Computed values

r²SCAN run on VFeB (P-62m, No. 189) finished: incompressibility = 249 GPa